Calculated properties

[r2SCAN meta-GGA] Heusler UNi2Sn: magnetic moment = 0.00 μB/formula unit
[r²SCAN+U] MoO3 (Pa-3, cubic): total magnetic moment per formula unit = 0.00 μB
[DFT (PBEsol)] Co5NiAl6 (Immm, orthorhombic) (remark: another spin order may be lower): total magnetization = 0.76 μB per formula unit
[r2SCAN meta-GGA] NaTi6O12 (C2/m, monoclinic) (remark: the magnetic order is undecided): magnetic moment = 1.00 μB per formula unit
[DFT (PBEsol)] Sr3AuZr4(AsO4)8 (P1, triclinic) (remark: the magnetic order is undecided): net moment = 1.00 μB/formula unit
[r²SCAN+rVV10] BaGa2Se4 (Cccm, orthorhombic): total magnetization = 0.00 μB per formula unit
[r²SCAN+rVV10] CrB-type LaGa (remark: the magnetic order is undecided): net moment = 0.11 μB/formula unit
[PBE+U] BiMnCo2O6 (Cmcm, orthorhombic) (remark: another spin order may be lower): net moment per formula unit = 4.0 μB
[r2SCAN meta-GGA] TiO(SO4) (Pnma, orthorhombic): total magnetic moment = 0.00 μB per formula unit
[r2SCAN meta-GGA] Co3Cu (Imm2) (remark: another spin order may be lower): total spin moment = 5.41 μB per formula unit
[HSE06 hybrid DFT] LiSbS2 (Cc, monoclinic): total magnetic moment = 0.00 μB/formula unit
[HSEsol] LiCd2AlS4 (I-42m, tetragonal): total magnetic moment = 0.00 μB/formula unit
[r²SCAN+rVV10] GeAs2 (Pbam): magnetic moment per formula unit = 0.00 μB
[r²SCAN+rVV10] Au3InBi (P2_1/c, monoclinic): net magnetic moment = 0.00 μB/formula unit
[r2SCAN meta-GGA] Ba2Ni2PdO5 (I-4m2): net magnetic moment = 0.00 μB/formula unit
[r2SCAN meta-GGA] LiBa2Mg2Ga5N8 (Pm, monoclinic): total magnetization = 0.00 μB per formula unit